Calculated properties

Calculations on erbium stannate pyrochlore with derived from a search for surface states (r2SCAN) (remark: a learned potential puts a cut that couldn't be used 0.39 J/m² lower; 4f levels left out) yield a surface-to-bulk band gap ratio (semilocal DFT) of 44 %.